MgPd6Cu2 [P-3m1]; DFT-r2SCAN; calculated E_gap: 0.0 eV
monoclinic PtS2Cl2 [C2/m]; HSE06+D3; calculated E_gap: 1.4 eV
MnBO3 [P-1]; DFT-HSE06; calculated E_gap: 1.2 eV
orthorhombic W2Na2O7 [Cmce]; r²SCAN+D4; calculated E_gap: 4.3 eV